First-principles data

With DFT (r2SCAN), we obtain for Am3Cs2O6 (C2/m, no. 12) an energy above the ground-state hull of 0.0 meV per atom, an energy of cohesion of 4.99 eV per atom, a total density of states (TDOS) at EF of 0.33 per eV per atom, an unrenormalized Sommerfeld coefficient γ0 of 8.6 mJ/(mol K²), a ρ_calc of 7.82 g/cm³ and a formation energy per atom including spin-orbit coupling of -2.769 eV per atom. Calculations on Ru2IrO6 (P-3m1) (+1.6% biaxial strain in the (0001) plane) with PBEsol+DMFT yield a Sommerfeld coefficient γ of 10.584 mJ/(mol K²). Calculations on Ca3LaZn8 (P3m1, no. 156) with DFT (r2SCAN) yield an energy above the ground-state hull of 37 meV per atom, an energy of cohesion of 2.13 eV per atom, a total density of states (TDOS) at EF of 0.42 per eV per atom, an unrenormalized Sommerfeld coefficient γ0 of 11.9 mJ/(mol K²) and a ρ_calc of 5.44 g/cm³. Calculations on Ti6Se5O (P-62m) with PBEsol+DMFT yield a Sommerfeld coefficient γ of 4.88 mJ/(mol K²). With DFT-PBEsol, we obtain for MgNTi3 (Pm-3m, no. 221) a lowest q = 0 optical phonon frequency ν_opt (minus sign if imaginary) of 205.2 cm^-1, an average linear CTE at 300 K of 6.838 ppm/K, a mode-averaged Grüneisen parameter at T = 300 K of 1.255, a heat capacity at constant pressure (300 K) of 106.65 J/(mol K) and an entropy at 298.15 K of 109.75 J/(mol K). With DFT (r2SCAN), we obtain for Co2Ge4Y (Pnma, no. 62) an energy above the ground-state hull of 67 meV per atom, an energy of cohesion of 4.49 eV per atom, a total density of states (TDOS) at EF of 0.29 per eV per atom, an unrenormalized Sommerfeld coefficient γ0 of 4.83 mJ/(mol K²) and a ρ_calc of 7.60 g/cm³. With r2SCAN+U, we obtain for F6Ni2Sr (P-31m, no. 162) a vibrational contribution to the entropy at 50 K of 18.9 J/(mol K), a vibrational contribution to the entropy at 100 K of 63.0 J/(mol K), a vibrational contribution to the entropy at 200 K of 153.9 J/(mol K), a vibrational contribution to the entropy at 298 K of 225.9 J/(mol K), a vibrational contribution to the entropy at 600 K of 369.9 J/(mol K) and a vibrational contribution to the entropy at 1000 K of 482.4 J/(mol K). With DFT (r2SCAN), we obtain for L12 Al3Hf an isochoric molar heat capacity at 50 K of 15.6 J/(mol K), an isochoric molar heat capacity at 100 K of 46.0 J/(mol K), an isochoric molar heat capacity at 200 K of 78.8 J/(mol K), an isochoric molar heat capacity at 298 K of 89.2 J/(mol K), an isochoric molar heat capacity at 600 K of 97.2 J/(mol K) and an isochoric molar heat capacity at 1000 K of 98.8 J/(mol K).